Calculated properties

| Crystal | Space group | Theory | Unit cell volume (Z = 2) [Å³] |
|---|---|---|---|
| CaFeO2 | C2/m | r2SCAN | 94.91 |